Simulation summary

With r²SCAN, we obtain for Sc3PdPt2Sn3 in P-62m a unit-cell volume (9 atoms) of 175.4 Å³.
With revPBE, we obtain for KLaHf2S6 in P4/mmm a volume of the unit cell (10 atoms) of 249.7 Å³.
Calculations on CdZn3Se4 in Pm with PET-OMat-S (machine-learned potential) yield a volume of the conventional unit cell of 200.9 Å³ and a number of formula units Z of 1.
Calculations on ThCr2Si2-type LaNi2As2 with GGA-PBEsol yield a volume of the conventional unit cell of 167.3 Å³ and a number of formula units Z of 2.
With r²SCAN, we obtain for NaScRu2O6 in I-42m a unit-cell volume of 220.8 Å³ and a number of atoms in the cell of 20.
Calculations on Nowotny–Juza lithium zinc nitride with HSE06 yield a unit-cell volume (12 atoms) of 115.3 Å³.
With r²SCAN, we obtain for AuAlS2 in P63/mmc a cell volume V of 155.1 Å³ and a number of formula units Z of 2.
With GGA-PBEsol, we obtain for Ge2Se5 in C2/m a unit cell volume (14 atoms) of 338.1 Å³.
Calculations on V2MnCoAs2 in R3m with GGA-PBE yield a unit cell volume (hexagonal axes) of 253.1 Å³ and a number of atoms in the cell of 18.
With r²SCAN, we obtain for Sc2InAl3Cu3O12 in Cm a unit cell volume (42 atoms) of 457.1 Å³.
With PET-OMat-S (machine-learned potential), we obtain for HfTaMn2 in P4/mmm a unit cell volume of 60.03 Å³ and a number of formula units Z of 1.
Calculations on Bi2SbSe3 in P3m1 with LDA yield a volume of the unit cell of 331.9 Å³ and a number of atoms in the cell of 12.
Calculations on CaAs2O6 in Pbcn with HSE06 yield a volume of the unit cell (36 atoms) of 552.2 Å³.
With GGA-PBEsol, we obtain for GaAl2P2N in I-4m2 a unit-cell volume of 195.7 Å³ and a number of atoms in the cell of 12.
Calculations on Ga5N2As3 in I-4m2 with PET-OMat-S (machine-learned potential) yield a unit cell volume (Z = 2) of 363.7 Å³ and a volume per atom of 18.19 Å³.
Calculations on Sb2O3 in P21/m with rev-vdW-DF2 yield a unit cell volume (20 atoms) of 349.5 Å³ and a volume per atom of 17.48 Å³.